First-principles data

Formula	Space group	Method	Remark	Result
Cs2GeTe4	Pnma	HSE06+D3	-	volume of the unit cell (Z = 4) 1040 Å³
Fe-Pd compound Fe4Pd5	#139	DFT-r2SCAN	-	volume of the unit cell 251.1 Å³; number of atoms in the cell 18
cesium silver bismuth bromide Cs2AgBiBr6	#123	PET-OMat-S (machine-learned potential)	-	volume of the unit cell 393.3 Å³; number of formula units Z 1
C8H7BrS2	#2	rVV10	-	volume of the unit cell 429.4 Å³; number of atoms in the cell 36
Th-Sc-Pb-Bi compound ThScPbBi	#160	DFT-r2SCAN	-	volume of the unit cell (hexagonal axes) 368.0 Å³; number of formula units Z 3
LiMgZr	P4/nmm	DFT-r2SCAN	-	volume of the unit cell 130.7 Å³; number of formula units Z 2; volume per atom 21.78 Å³
niobium bromide NbBr5	#2	rVV10	-	volume of the unit cell 370.2 Å³; number of formula units Z 2
TiMo2GaC2	P63/mmc	DFT-HSE06	-	volume of the unit cell 142.1 Å³; number of atoms in the cell 12
Na2LiGaI4	I4/mmm	DFT (LDA)	-	volume of the unit cell (16 atoms) 474.3 Å³; volume per atom 29.65 Å³
radium yttrium bismuth oxide Ra2YBiO6	#12	DFT-PBEsol	-	volume of the unit cell 322.3 Å³; number of formula units Z 2
brookite TiO2	#61	PET-OMat-S (machine-learned potential)	-	volume of the unit cell 264.8 Å³; number of atoms in the cell 24
InSeO3F	#2	DFT-PBEsol	-	volume of the unit cell 168.9 Å³; number of atoms in the cell 12
FeTaCSe2	P3m1	rev-vdW-DF2	-	volume of the unit cell (Z = 1) 78.30 Å³
rock-salt GaTe	Fm-3m	DFT-r2SCAN	-	volume of the unit cell 201.0 Å³; number of atoms in the cell 8
sodium plutonium hafnium sulfide Na4PuHf3S8	#166	DFT-r2SCAN	-	volume of the unit cell (hexagonal axes, Z = 3) 977.3 Å³
Cs-Ba-Sr-Bi compound Cs2BaSrBi2	#129	r2SCAN+rVV10	-	volume of the unit cell 615.6 Å³; number of formula units Z 2
B1 ZnS	-	DFT-r2SCAN	-	volume of the unit cell (8 atoms) 129.7 Å³
AuRb4ICl2	#10	MACE-MPA-0 (machine-learned potential)	-	volume of the unit cell 334.1 Å³; number of formula units Z 1
Rb2Cs2OBr2	#139	DFT-HSE06	-	volume of the unit cell (Z = 2) 558.9 Å³; volume per atom 39.92 Å³
Sb3AlN3P	#156	SevenNet-0 (machine-learned potential)	doubtful: it relaxed to a cell whose proportions differ from the given one's by over 8%	volume of the unit cell 150.0 Å³; number of atoms in the cell 8
Ga2NP	#160	MACE-MPA-0 (machine-learned potential)	-	volume of the unit cell (hexagonal axes, 12 atoms) 194.4 Å³
Ti-Pt-Be compound Ti3Pt2Be	#11	r2SCAN+rVV10	-	volume of the unit cell (Z = 2) 180.7 Å³
Ba2Pt3AuSn4	P-4m2	DFT-r2SCAN	-	volume of the unit cell 246.9 Å³; number of atoms in the cell 10
silver manganese fluoride AgMnF4	#14	DFT-r2SCAN	-	volume of the unit cell (Z = 2) 155.9 Å³; volume per atom 12.99 Å³
Sr-Hg compound SrHg2	#74	DFT-r2SCAN	-	volume of the unit cell (12 atoms) 340.3 Å³; volume per atom 28.36 Å³
magnesium lutetium carbide MgLu3C	#221	r2SCAN-L	-	volume of the unit cell (Z = 1) 112.4 Å³
Mg-Sn compound Mg5Sn2	#72	DFT-r2SCAN	-	volume of the unit cell (Z = 4) 645.7 Å³
Cs2SnPbCl6	P4/mmm	optB88-vdW	-	volume of the unit cell (10 atoms) 352.6 Å³
SiTeO5	#14	r2SCAN+rVV10	-	volume of the unit cell (Z = 4) 268.0 Å³; volume per atom 9.570 Å³
Co-Zn-Sn compound Co2ZnSn4	#166	MACE-MPA-0 (machine-learned potential)	-	volume of the unit cell (hexagonal axes) 410.2 Å³; number of formula units Z 3; volume per atom 19.53 Å³
Mg7S2Te5	R3m	MACE-MPA-0 (machine-learned potential)	-	volume of the unit cell (hexagonal axes, Z = 3) 1303 Å³
sylvanite (AuAgTe4)	-	DFT-r2SCAN	-	volume of the unit cell 353.5 Å³; number of atoms in the cell 12; volume per atom 29.46 Å³